First-principles data

Formula	Symmetry	Theory	Result
DyH<sub>3</sub>	P-3c1, No. 165	r²SCAN	dysprosium 5d occupation number per atom 2.0; mean energy of the filled dysprosium 5d states measured from the Fermi level -3.81 eV; hydrogen 1s occupation number per atom 1.2; mean energy of the filled hydrogen 1s states measured from the Fermi level -4.07 eV
PON	P32	r²SCAN	phosphorus 3p occupation number per atom 1.3; occupied P 3p band center relative to the valence band maximum -7.15 eV; oxygen 2p occupation number per atom 4.8; occupied O 2p band center relative to the valence band maximum -5.00 eV; nitrogen 2p occupation number per atom 4.4; occupied N 2p band center relative to the valence band maximum -2.82 eV
Ti<sub>4</sub>W<sub>2</sub>Ge<sub>3</sub>C<sub>3</sub>	C2/c, No. 15	r²SCAN	germanium 4p occupation number per atom 2.9; mean energy of the filled germanium 4p states measured from the Fermi level -3.65 eV; carbon 2p occupation number per atom 3.3; mean energy of the filled carbon 2p states measured from the Fermi level -4.69 eV
K<sub>3</sub>U<sub>2</sub>VTe<sub>6</sub>	C2/m, No. 12	r²SCAN+rVV10	potassium 3p occupation number per atom 6.0; occupied K 3p band center relative to the valence band maximum -14.68 eV; uranium 6d occupation number per atom 2.2; uranium 5f occupation number per atom 3.0; occupied U 5f band center relative to the valence band maximum -0.64 eV; vanadium 3d occupation number per atom 3.7